According to DFT-r2SCAN, SrNbWTe₅ (space group Pm) has a unit cell volume of 986.2 Å³ and a number of formula units Z of 4. According to revTPSS, ScAl₂N₃ (space group P3m1) has a unit cell volume of 71.18 Å³, a number of formula units Z of 1 and a volume per atom of 11.86 Å³. According to PBE+U, KS₂VO₇ (space group P1) has a unit cell volume of 330.7 Å³ and a number of atoms in the cell of 22. According to r²SCANh, BaBiAs₂ (space group C2/m) has a unit cell volume (16 atoms) of 500.2 Å³. At the EAM (force field) level, titanium trialuminide (space group Cmmm) shows a unit cell volume of 136.9 Å³ and a number of formula units Z of 2. At the EAM (force field) level, MgAl₂ (space group Cmcm) shows a unit cell volume (Z = 4) of 222.3 Å³ and a volume per atom of 18.53 Å³. At the DFT-r2SCAN level, Ca₃Pd₂Zn₂P₄ (space group P3̄m1) shows a unit cell volume of 214.8 Å³ and a number of formula units Z of 1. According to rev-vdW-DF2, Sn4S3Se (space group Pm) has a unit cell volume of 203.1 Å³ and a number of formula units Z of 1.